First-principles data

According to BEEF-vdW, Hf2S4Br3Cl in #1 has a cell volume per atom of 27.7 Å³/atom.

According to r²SCAN+rVV10, rhombohedral InSe (0001)/tetragonal AgInS2 (101) has a work of separation (WoS) of 0.232 J/m², a shortest nearest-neighbor distance across the interface of 3.24 Å and a potential step due to the interface dipole of -0.185 eV.

According to DFT (r2SCAN), Y8P3NTe4 in #166 has an average interband contribution to Im(ε) in the 800–2500 nm range of 6.3.

At the DFT (r2SCAN) level, In9Ru4Nd11 in #65 shows a cell volume per atom of 26.2 Å³/atom.